PBEsol, with HSE06's band energies predicts that SrZnO2 (Pnma) has a hole momentum relaxation time of 5 fs, a mobility of holes along the most favourable axis, computed using full matrix elements of 10 cm2/V·s, a thermopower magnitude at a hole density of 10¹⁸ cm⁻³ from the same model of 640 uV/K, a hole density-of-states effective mass (HSE06 bands) of 5.17 m₀, an n-type weighted mobility μ_n(m_d*/m_0)^(3/2) of 24 cm2/V·s and a product of the hole mobility and the 3/2 power of the relative DOS effective mass of 48 cm2/V·s.